Calculations on lanthanum scandium oxide (La3ScO6) (#148) with GW (G0W0@r2SCAN) yield a quasiparticle weight at the valence band maximum of 0.76 and a quasiparticle renormalization factor Z at the CBM of 0.82. With GW (G0W0@HSE06), we obtain for SrPt4As6 (C2/c) a quasiparticle weight at the valence band maximum of 0.79 and a quasiparticle renormalization factor Z at the CBM of 0.79.